First-principles data

## Nb3SBrCl6 (P3m1, trigonal)
r2SCAN+rVV10 results
abs(C_Q) for S: 3.16 MHz
max. NQR freq. (S): 1.58 MHz
EFG tensor eigenvalue V_zz for Br: -2.90 ×10²¹ V/m²
asymmetry parameter of the electric field gradient at Br: 0.00
abs(C_Q) for Br: 21.7 MHz
max. NQR freq. (Br): 10.8 MHz